Computed values

r2SCAN+rVV10 run on AlHfNi [No. 189] finished: Wulff shape elongation = 1, equilibrium crystal shape (ECS) flatness = 1.06, percentage area of the main crystallographic form in the equilibrium habit = 44.5 %, weighted surface energy of the Wulff shape = 2.43 J/m², formation energy of a 5 nm nanoparticle = -0.383 eV atom⁻¹, Wulff shape sphericity Ψ = 0.97
r2SCAN+rVV10 run on AgAlMg2S4 [No. 121] finished: Wulff shape elongation = 1.08, equilibrium crystal shape (ECS) flatness = 1, percentage area of the main crystallographic form in the equilibrium habit = 42 %, weighted surface energy of the Wulff shape = 0.78 J/m², formation energy of a 5 nm nanoparticle = -1.147 eV atom⁻¹, Wulff shape sphericity Ψ = 0.94
r2SCAN meta-GGA run on Ba3NiO9Ta2 [No. 164] finished: Wulff shape elongation = 1, equilibrium crystal shape (ECS) flatness = 1.178, percentage area of the main crystallographic form in the equilibrium habit = 44 %, weighted surface energy of the Wulff shape = 1.12 J/m², formation energy of a 5 nm nanoparticle = -2.934 eV atom⁻¹, Wulff shape sphericity Ψ = 0.95
r2SCAN+rVV10 run on In3La7 [No. 71] finished: Wulff shape elongation = 1.02, equilibrium crystal shape (ECS) flatness = 1.049, percentage area of the main crystallographic form in the equilibrium habit = 29 %, weighted surface energy of the Wulff shape = 0.98 J/m², formation energy of a 5 nm nanoparticle = -0.201 eV atom⁻¹, Wulff shape sphericity Ψ = 0.95